Calculated properties

When Fe3Pd2Pt2Ni2 intermetallic (Cm) is calculated with DFT (r2SCAN), the unit cell volume is 239.4 Å³ and the number of atoms in the cell is 18.

When magnesium hafnium oxide (Mg2HfO4) (C2/m) is calculated with r2SCAN+D3(BJ), the unit cell volume is 176.9 Å³ and the number of formula units Z is 2.

We ran DFT (r2SCAN) on potassium sodium manganese hydride (KNaMnH6) (F-43m) and found that its unit cell volume is 463.9 Å³ and its number of atoms in the cell is 36.

We ran hybrid DFT (HSE06) on AlSi3C3N (Pmn21) and found that its unit cell volume (16 atoms) is 165.4 Å³.

When MnGeBO5 (Pnma) is calculated with r2SCAN+U, the unit cell volume is 329.6 Å³ and the number of atoms in the cell is 32.

When SbS (P-3m1) is calculated with r2SCAN+D4, the unit cell volume (12 atoms) is 312.5 Å³ and the volume per atom is 26.04 Å³.

When Pd2Si (P-62m) is calculated with DFT (PBEsol), the unit cell volume is 124.9 Å³, the number of formula units Z is 3 and the volume per atom is 13.88 Å³.

We ran PET-MAD-S 1.6 (machine-learned potential) on AuCu intermetallic (P213) and found that its unit cell volume (8 atoms) is 119.9 Å³.

We ran r2SCAN+rVV10 on LaCoGeN (P4/nmm) and found that its unit cell volume (Z = 2) is 125.7 Å³ and its volume per atom is 15.71 Å³.

When LaPdSn (Pnma) is calculated with r2SCAN+rVV10, the unit cell volume is 290.3 Å³ and the number of formula units Z is 4.

We ran hybrid DFT (HSE06) on Sn3SeS2 (C2/m) and found that its unit cell volume (12 atoms) is 302.8 Å³.

When Nb31VGe15B (P1) is calculated with DFT (r2SCAN), the unit cell volume (Z = 1) is 807.4 Å³.

When MoSSe (P63mc) is calculated with rev-vdW-DF2, the unit cell volume (Z = 2) is 117.0 Å³.

When Cd6Te5S (I222) is calculated with DFT (r2SCAN), the unit cell volume is 716.8 Å³ and the number of atoms in the cell is 24.

We ran DFT (PBEsol) on magnesium cadmium zinc selenide (Mg4CdZnSe6) (P2/m) and found that its unit cell volume is 243.8 Å³ and its number of formula units Z is 1.

We ran MACE-MPA-0 (machine-learned potential) on calcium lanthanum silver telluride (CaLaAgTe3) (Cmcm) and found that its unit cell volume (Z = 4) is 768.4 Å³ and its volume per atom is 32.02 Å³.